First-principles data

We ran r2SCAN on FeAgSn4 (I4/mcm, no. 140) and found that its EFG tensor eigenvalue V_zz for Fe is 4.34 ×10²¹ V/m², its asymmetry parameter of the electric field gradient at Fe is 0.00, its EFG tensor eigenvalue V_zz for Ag is -4.65 ×10²¹ V/m², its asymmetry parameter of the electric field gradient at Ag is 0.00, its EFG tensor eigenvalue V_zz for Sn is 8.85 ×10²¹ V/m² and its asymmetry parameter of the electric field gradient at Sn is 0.60.
We ran r2SCAN on MgPdGa5 (P4/mmm, no. 123) and found that its EFG tensor eigenvalue V_zz for Mg is -0.30 ×10²¹ V/m², its asymmetry parameter of the electric field gradient at Mg is 0.00, its magnitude of C_Q(Mg) is 1.45 MHz and its Mg NQR frequency ν_NQR (highest line) is 0.435 MHz.
When Ca3MgAu6Ge4 (Imm2, no. 44) is calculated with r2SCAN, the EFG tensor eigenvalue V_zz for Mg is 0.44 ×10²¹ V/m², the magnitude of C_Q(Mg) is 2.09 MHz and the Mg NQR frequency ν_NQR (highest line) is 0.628 MHz.
We ran r2SCAN on V2IrN (R-3m) and found that its EFG tensor eigenvalue V_zz for V is -0.98 ×10²¹ V/m², its asymmetry parameter of the electric field gradient at V is 0.00, its magnitude of C_Q(V) is 1.23 MHz, its V NQR frequency ν_NQR (highest line) is 0.264 MHz, its EFG tensor eigenvalue V_zz for N is 0.26 ×10²¹ V/m² and its asymmetry parameter of the electric field gradient at N is 0.00.
We ran r2SCAN on ZrTiAl (Cmcm, no. 63) and found that its EFG tensor eigenvalue V_zz for Zr is -5.48 ×10²¹ V/m², its asymmetry parameter of the electric field gradient at Zr is 0.31, its magnitude of C_Q(Zr) is 23.3 MHz, its Zr NQR frequency ν_NQR (highest line) is 6.87 MHz, its EFG tensor eigenvalue V_zz for Ti is 1.75 ×10²¹ V/m² and its asymmetry parameter of the electric field gradient at Ti is 0.36.
We ran r2SCAN on SrCu2Ge2 (I4/mmm, no. 139) and found that its EFG tensor eigenvalue V_zz for Sr is 0.68 ×10²¹ V/m², its asymmetry parameter of the electric field gradient at Sr is 0.00, its magnitude of C_Q(Sr) is 5.02 MHz, its Sr NQR frequency ν_NQR (highest line) is 0.836 MHz, its EFG tensor eigenvalue V_zz for Cu is 0.00 ×10²¹ V/m² and its EFG tensor eigenvalue V_zz for Ge is 7.35 ×10²¹ V/m².
We ran r2SCAN on CeNdN2 (R-3m, no. 166) and found that its EFG tensor eigenvalue V_zz for N is 0.17 ×10²¹ V/m², its asymmetry parameter of the electric field gradient at N is 0.00, its magnitude of C_Q(N) is 0.086 MHz and its N NQR frequency ν_NQR (highest line) is 0.064 MHz.
We ran r2SCAN on SrO2 (strontium dioxide) (I4/mmm, no. 139) and found that its EFG tensor eigenvalue V_zz for Sr is 0.23 ×10²¹ V/m², its asymmetry parameter of the electric field gradient at Sr is 0.00, its magnitude of C_Q(Sr) is 1.69 MHz, its Sr NQR frequency ν_NQR (highest line) is 0.281 MHz, its EFG tensor eigenvalue V_zz for O is 30.0 ×10²¹ V/m² and its asymmetry parameter of the electric field gradient at O is 0.00.
When Li7Sr2CuN4 (Imm2) is calculated with r2SCAN, the EFG tensor eigenvalue V_zz for Cu is -8.99 ×10²¹ V/m², the asymmetry parameter of the electric field gradient at Cu is 0.05, the magnitude of C_Q(Cu) is 47.8 MHz and the Cu NQR frequency ν_NQR (highest line) is 23.9 MHz.
When CsAgScTe3 (P21/m) is calculated with r2SCAN+rVV10, the EFG tensor eigenvalue V_zz for Cs is 5.56 ×10²¹ V/m², the asymmetry parameter of the electric field gradient at Cs is 0.99, the magnitude of C_Q(Cs) is 0.461 MHz, the Cs NQR frequency ν_NQR (highest line) is 0.088 MHz, the EFG tensor eigenvalue V_zz for Ag is -3.77 ×10²¹ V/m² and the asymmetry parameter of the electric field gradient at Ag is 0.18.
When SrCa10Mg2 (Fmmm, no. 69) is calculated with r2SCAN, the EFG tensor eigenvalue V_zz for Sr is 1.95 ×10²¹ V/m², the asymmetry parameter of the electric field gradient at Sr is 0.89, the magnitude of C_Q(Sr) is 14.4 MHz, the Sr NQR frequency ν_NQR (highest line) is 2.24 MHz, the EFG tensor eigenvalue V_zz for Mg is 0.73 ×10²¹ V/m² and the asymmetry parameter of the electric field gradient at Mg is 0.20.
We ran r2SCAN on MgInAl (C2/m, no. 12) and found that its EFG tensor eigenvalue V_zz for Mg is 0.09 ×10²¹ V/m², its asymmetry parameter of the electric field gradient at Mg is 0.01, its magnitude of C_Q(Mg) is 0.425 MHz, its Mg NQR frequency ν_NQR (highest line) is 0.127 MHz, its EFG tensor eigenvalue V_zz for In is -4.36 ×10²¹ V/m² and its asymmetry parameter of the electric field gradient at In is 0.01.
We ran r2SCAN on ScOsB2 (Pnma, no. 62) and found that its EFG tensor eigenvalue V_zz for Sc is 1.31 ×10²¹ V/m², its asymmetry parameter of the electric field gradient at Sc is 0.70, its magnitude of C_Q(Sc) is 6.98 MHz, its Sc NQR frequency ν_NQR (highest line) is 1.42 MHz and its EFG tensor eigenvalue V_zz for B is -0.57 ×10²¹ V/m².
We ran r2SCAN+rVV10 on VS2 (R3m) and found that its EFG tensor eigenvalue V_zz for V is -5.95 ×10²¹ V/m², its asymmetry parameter of the electric field gradient at V is 0.00, its magnitude of C_Q(V) is 7.49 MHz and its V NQR frequency ν_NQR (highest line) is 1.60 MHz.
When Mn3Co (Immm, no. 71) is calculated with r2SCAN, the EFG tensor eigenvalue V_zz for Co is 1.53 ×10²¹ V/m², the asymmetry parameter of the electric field gradient at Co is 0.92, the magnitude of C_Q(Co) is 15.5 MHz and the Co NQR frequency ν_NQR (highest line) is 3.02 MHz.
We ran r2SCAN+rVV10 on Fr3OAt (P63/mmc, no. 194) and found that its EFG tensor eigenvalue V_zz for Fr is 17.5 ×10²¹ V/m², its asymmetry parameter of the electric field gradient at Fr is 0.26, its EFG tensor eigenvalue V_zz for O is -1.30 ×10²¹ V/m², its asymmetry parameter of the electric field gradient at O is 0.00, its magnitude of C_Q(O) is 0.806 MHz and its O NQR frequency ν_NQR (highest line) is 0.242 MHz.
We ran r2SCAN+rVV10 on K2AgLaBr6 (P21/c, no. 14) and found that its EFG tensor eigenvalue V_zz for La is 1.52 ×10²¹ V/m², its asymmetry parameter of the electric field gradient at La is 0.49, its magnitude of C_Q(La) is 7.59 MHz and its La NQR frequency ν_NQR (highest line) is 1.59 MHz.
When Ho4RhCd (F-43m, no. 216) is calculated with r2SCAN, the EFG tensor eigenvalue V_zz for Rh is 11.6 ×10²¹ V/m², the asymmetry parameter of the electric field gradient at Rh is 0.00, the EFG tensor eigenvalue V_zz for Cd is 1.67 ×10²¹ V/m² and the asymmetry parameter of the electric field gradient at Cd is 0.00.
We ran r2SCAN+rVV10 on Cs2Na2ThSe4 (C2/m, no. 12) and found that its EFG tensor eigenvalue V_zz for Cs is -3.13 ×10²¹ V/m², its asymmetry parameter of the electric field gradient at Cs is 0.63, its magnitude of C_Q(Cs) is 0.260 MHz, its Cs NQR frequency ν_NQR (highest line) is 0.053 MHz, its EFG tensor eigenvalue V_zz for Na is 0.36 ×10²¹ V/m² and its asymmetry parameter of the electric field gradient at Na is 0.35.
We ran r2SCAN+rVV10 on KRaAs (Pnma, no. 62) and found that its EFG tensor eigenvalue V_zz for As is 3.09 ×10²¹ V/m², its asymmetry parameter of the electric field gradient at As is 0.75, its magnitude of C_Q(As) is 23.3 MHz and its As NQR frequency ν_NQR (highest line) is 12.7 MHz.
When Au2RhIn (P4/mmm, no. 123) is calculated with r2SCAN, the EFG tensor eigenvalue V_zz for Rh is -5.85 ×10²¹ V/m², the asymmetry parameter of the electric field gradient at Rh is 0.00, the EFG tensor eigenvalue V_zz for In is 8.10 ×10²¹ V/m², the asymmetry parameter of the electric field gradient at In is 0.00, the magnitude of C_Q(In) is 151 MHz and the In NQR frequency ν_NQR (highest line) is 25.2 MHz.
When Na4Ni(P2O7)F2 (Imma) is calculated with r2SCAN+U, the EFG tensor eigenvalue V_zz for Ni is 0.29 ×10²¹ V/m², the asymmetry parameter of the electric field gradient at Ni is 0.22, the magnitude of C_Q(Ni) is 1.14 MHz, the Ni NQR frequency ν_NQR (highest line) is 0.575 MHz, the EFG tensor eigenvalue V_zz for P is 6.47 ×10²¹ V/m² and the asymmetry parameter of the electric field gradient at P is 0.26.
We ran r2SCAN on Hf4CuC3 (P63/mmc, no. 194) and found that its EFG tensor eigenvalue V_zz for Cu is -4.44 ×10²¹ V/m², its asymmetry parameter of the electric field gradient at Cu is 0.00, its magnitude of C_Q(Cu) is 23.6 MHz and its Cu NQR frequency ν_NQR (highest line) is 11.8 MHz.
We ran r2SCAN+U on Cu3ZnF8 (Cm, no. 8) and found that its EFG tensor eigenvalue V_zz for Zn is 1.07 ×10²¹ V/m², its asymmetry parameter of the electric field gradient at Zn is 0.79, its magnitude of C_Q(Zn) is 3.15 MHz and its Zn NQR frequency ν_NQR (highest line) is 0.862 MHz.